When orthorhombic intermetallic LaRhAl (Pnma) is calculated with DFT (r2SCAN), the cell volume is 252.0 Å³, the number of formula units Z is 4 and the volume per atom is 21.00 Å³.
We ran DFT (r2SCAN) on orthorhombic Sc4Ga3Si (scandium gallium silicide) (Pmm2) and found that its cell volume is 155.6 Å³, its number of atoms in the cell is 8 and its volume per atom is 19.45 Å³.